Calculated properties

Q: What does HSE give for Al$_{2}$GeS in No. 122 (temperature: 300)?
A: The κ$_{L}$ along the highest-κ$_{L}$ direction (BTE, HSE06, 300 K) is 16.48 W/mK, the Tr(κ$_{L}$)/3 of the isotope-pure crystal at 300 K from the phonon Boltzmann equation with HSE06 is 16.81 W/mK, the relative weight of the four-phonon channel in the scattering of phonons that carry heat, from HSE06-based Boltzmann transport at 300 K is 7.2 %, the Λ at κ$_{cum}$/κ$_{L}$ = 0.5 (HSE06 phonon BTE, 300 K) is 164.0 nm, the κ$_{lat}$ (a axis, 300 K, HSE06 BTE) is 15.95 W/mK and the HSE06-BTE κ$_{l}$ ∥ b at 300 K is 15.95 W/mK.

Q: What does HSE give for HfTa$_{3}$P$_{2}$ in No. 107?
A: The density of states within about 0.2 eV of the Fermi energy is 0.473 states/eV per atom.

Task: estimate the r²SCAN result for $\mathrm{F_{O}}$–$\mathrm{Ca_{Hf}}$ in m-hafnium dioxide (remark: the host may rearrange around Ca_Hf–F_O(+1)).
Answer: (1+/1-) charge transition level above the VBM 0.13 eV

Task: estimate the r²SCAN result for B2 VRu.
Answer: plasma energy 6.62 eV, Fermi velocity v$_{F}$ (rms) 4.83 ×10⁵ m/s, interconnect figure of merit ρλ 5.81 ×10⁻¹⁶ Ω m² and spin polarisation of the current 49 %